Calculated properties

When W (Im-3m) is measured, the bulk modulus is 311 GPa (293 K). With PBEsol, we obtain for body-centered cubic W an incompressibility of 326 GPa.

Calculations on Cu2ScGaO4 in No. 166 ((1,1) superlattice) with PBEsol yield an incompressibility of 156 GPa.

As measured, Sn (Fd-3m) has a bulk modulus of 42.6 GPa (α (diamond cubic)). Calculations on α-Sn with PBEsol yield an incompressibility of 41 GPa.

Calculations on GaBAsSb in No. 160 (+2.4% isotropic strain within the (0001) plane) with PBEsol yield an incompressibility of 69 GPa.